GaMg6Sn (space group No. 38) / r2SCAN meta-GGA / states at the Fermi level per eV per atom of its element (Ga 4s): 0.096 / states at the Fermi level per eV per atom of its element (Ga 4p): 0.42 / states at the Fermi level per eV per atom of its element (Sn 5s): 0.049 / states at the Fermi level per eV per atom of its element (Sn 5p): 0.42
AgAsSr (space group No. 194) / HSE06 with spin–orbit coupling / undoped Seebeck coefficient with scattering by density of states (300 K): -491 μV/K / undoped Seebeck coefficient with scattering by density of states (600 K): -285 μV/K / undoped Seebeck coefficient with scattering by density of states (900 K): -202 μV/K
Ge6O8Si (space group No. 216) / GGA-PBEsol / bulk modulus: 41 GPa
As2DyO6Tl3 (space group No. 164) / r2SCAN shifted to the HSE06 gap / refractive index at long wavelengths: 2.17 / electronic permittivity: 4.73 / refractive index at 589 nm: 2.27 / birefringence at long wavelengths: 0.019 / birefringence at 589 nm: 0.042 / Abbe number: 17
CMgScSnTi (space group No. 47), uniaxial strain ε = +2.25% along [010] / HSE03 / lowest optical phonon at the zone centre (negative if imaginary): 121.0 cm⁻¹
Na3NpO4 (space group No. 69) / r2SCAN+U / energy of formation: -2.53 eV per atom
Co8Fe (space group No. 139), uniaxial strain ε = +2% along [100] / DFT-LDA / density of states within about 0.2 eV of the Fermi level: 1.198 states/eV per atom / spin polarisation near the Fermi level: -53.91 % / largest spin moment on one atom: 2.444 μB
La2Zr3Zn2 (space group R3m) / GGA-PBEsol / lowest optical phonon at the zone centre (negative if imaginary): 62.00 cm⁻¹
Hf3O8Si (space group No. 215) / r2SCAN meta-GGA / density: 9.20 g/cm³ / energy above competing phases: 69 meV/atom / cohesive energy: 7.43 eV/atom
titanite-type CaGe2O5 (space group C2/c), Ge vacancy, site 4e at 0 0.69 0.25 / r2SCAN with HSE06 band edges / unpaired electrons (charge +3): 1 / unpaired electrons (charge +2): 0.00 / unpaired electrons (charge +1): 1 / unpaired electrons (charge 0): 0.00 / unpaired electrons (charge -2): 0.00 / unpaired electrons (charge -3): 1
Co2NiIn3 (space group C2/m) / GGA-PBEsol / density: 9.492 g/cm³ / mean distance to the nearest neighbour: 2.579 Å / lattice constant a: 9.086 Å / lattice constant b: 4.088 Å / lattice constant c: 5.322 Å / β of the conventional cell: 112.8 °
Ge5N10O6Re4Zn3 (space group No. 160) / GGA-PBEsol / energy of formation: -0.72 eV per atom